DFT results

Compound; Space group; Case; Method; Result; observed
Y6In2ON; Fm-3m; -; r2SCAN; "permittivity at 633 nm (ε1) -3.3; permittivity at 633 nm (ε2) 28"; -
Ga3Ba; P6_3/mmc, #194; -; r2SCAN; "absorption of a small sphere in water (400 to 700 nm) 12 μm²/μm³; absorption of a small sphere in water (700 to 1350 nm) 4.7 μm²/μm³"; -
Mg3RhPt2In3; P-62m; -; r2SCAN; "reflectance (450 nm) 60 %; reflectance (550 nm) 64 %; reflectance (633 nm) 70 %; reflectance (650 nm) 71 %"; -
YBi2FeO6; R3; -; r2SCAN+U; magnetic moment 0.00 μB per atom; -
RbSn2(PO4)3; R-3; interstitial H, in the growth that favours it most; r2SCAN with HSE06 band edges; formation energy with Fermi level in mid gap 0.70 eV; -
Al2Fe2La2C; C2/m, #12; -; HSE12s; lowest optical phonon at the zone centre (negative if imaginary) 114.8 cm⁻¹; -
BaGe2; Pnma; La substituting for Ba (9-fold site), 1 in 16; HSE06; "theoretical widest gap near the Fermi level 0.763 eV; theoretical gap between filled and empty levels 0.000 eV"; undoped BaGe2 (orthorhombic, Pnma): band gap = 1.0 eV
Tc3ReSc2(21-30); P6_3/mmc, #194; -; r2SCAN; work function 3.90 eV; -
BiLi4Rb2Sb; Pmm2, #25; -; r2SCAN+rVV10; "energy above hull 1 meV/atom; cohesive energy 2.33 eV/atom; density 3.68 g/cm³; formation energy with spin-orbit coupling -0.633 eV/atom"; -
Zn6Ni6Zr; Immm, #71; -; r2SCAN; "permittivity at 633 nm (ε1) -11; permittivity at 633 nm (ε2) 18"; -
Y2ZrS5; Pnma; -; r2SCAN; "hole mass (along c) 0.55 m_e; hole mass (along b) 0.82 m_e; hole mass (along a) 0.96 m_e"; -
AlGa2La; Cmcm, #63; -; r2SCAN; resistivity times mean free path along worst axis 35.3 ×10⁻¹⁶ Ω m²; -
Sr2Ba2AsSbI2; P2/m, #10; -; MACE-MPA-0 (machine-learned potential); formation energy -1.46 eV per atom; -
Zn5Pt6Zr; Cmmm, #65; -; r2SCAN; "states at Fermi level with spin-orbit coupling 0.21 per eV per atom; cohesive energy with spin-orbit coupling 4.35 eV/atom"; -
K2PbO3; Cmc21; -; r2SCAN; "mean phonon frequency (K) 130 cm-1; mean phonon frequency (Pb) 125 cm-1; mean phonon frequency (O) 337 cm-1"; -
BaLuP2O8; P-3m1; +2% biaxial strain in the (0001) plane, other dimensions held; PBEsol; "density of states within about 0.4 eV of the Fermi level 0.799 states/eV per atom; energy relative to the unstrained cell 6.867 meV/atom; mean in-plane stress, positive in tension 3.349 GPa"; -